Ca2ThTe2S2 (Cmmm, no. 65) / SevenNet-0 (machine-learned potential) / cell volume (Z = 2): 437.7 Å³
LiBiF6 (R-3) / r²SCAN+rVV10 / cell volume (hexagonal axes, 24 atoms): 301.7 Å³
cubic RbGeBr3 (Pm-3m) / HSE06+D3 / cell volume (Z = 1): 160.9 Å³
BaAl2Se4 (P4/nbm, no. 125) / DFT (PBE) / cell volume (14 atoms): 415.0 Å³ / volume per atom: 29.64 Å³